Calculations on the Ge 3d core level of monoclinic Cu2GeS3 (Cc) (reference: germanium, in space group 227) with r²SCAN yield a binding energy relative to the valence band maximum of 30.68 eV, a shift in binding energy of 1.32 eV, an initial-state shift of 1.35 eV and a final-state contribution to the CLS of -0.03 eV. With r²SCAN, we obtain for the O 1s core level of Sn2CaO3 (Pnma, #62) (reference: IrO2, in space group 136) a binding energy relative to the valence band maximum of 528.91 eV, a shift in binding energy of -1.09 eV, an initial-state shift of -2.29 eV and a final-state contribution to the CLS of 1.20 eV.